Computed values

PBE run on TiPtAl2 (Fm-3m, no. 225) (remark: another spin order may be lower) finished: net magnetic moment = 2.11 μB per formula unit
HSE06+D3 run on Cs6Sb2Se7 (P21/m) finished: magnetic moment = 0.00 μB per formula unit
r2SCAN run on MnCoRh4Ga2 (P4/mmm, no. 123) finished: magnetic moment = 7.96 μB/formula unit
r2SCAN run on ScMg5Au4 (R-3m) finished: magnetic moment = 0.00 μB per formula unit
r²SCAN+U run on CaNi2F6 (P-31m, no. 162) (remark: the magnetic order is undecided) finished: total magnetic moment per formula unit = 4.00 μB
r²SCAN+rVV10 run on CaIn (Pm-3m, no. 221) finished: net moment = 0.00 μB/formula unit
PBEsol run on HfTi4N4 (I4/m) finished: net moment = 0.00 μB per formula unit
r²SCAN+rVV10 run on CsBa(CO3)F (P-6m2, no. 187) finished: net moment per formula unit = 0.00 μB
r2SCAN run on TiReS2Se2 (P3m1, no. 156) (remark: another spin order may be lower) finished: total magnetic moment = 0.70 μB/formula unit
r2SCAN run on Co2Pd4Ni5 (C2/m) finished: total spin moment per formula unit = 9.09 μB
PBEsol run on cubic perovskite YRh3B finished: magnetic moment = 0.00 μB/formula unit
vdW-DF2 run on corundum-type titanium sesquioxide finished: total spin moment = 0.00 μB/formula unit